Formula & Space group & Theory & Energy at which direct absorption first reaches 1 per micrometre [eV] & Calculated optical absorption onset relative to E$_{g}$ [eV] & Energy at which direct absorption first reaches 10 per micrometre [eV] & α$_{direct}$ at λ = 589 nm [per μm] & Theoretical maximum power conversion efficiency of a 0.5 μm thick solar cell from direct absorption [%] \\
\hline
Ni2In-type SrF2 & P63/mmc & r2SCAN shifted to the HSE06 gap & 8.77 & 0.48 & 9.61 & 0.00 & 0.0 \\